formula; space group; case; method; total magnetic moment per atom [μB/atom]
Cu4 Sc1 Ti1; P4/mmm; -; r2SCAN; 0.0
La4NiTe; P21/m; -; r2SCAN; 0.0
Co3Zn2B2; Cmmm; spins alternating (001) planes; r2SCAN; 0.0
NiCo6Ag; P4/mmm; -; r²SCAN+rVV10; 1.5
Li4Ce3YSe8; R-3m; -; r2SCAN; 0.2
Co1 O24 P6 Ta3; P1; -; r²SCAN+U; 0.1
Gd1 K1 S1 Se1; P2/m; -; PBEsol; 1.8
C1 Hf1 Te1 Zr2; Cmcm; -; r2SCAN; 0.0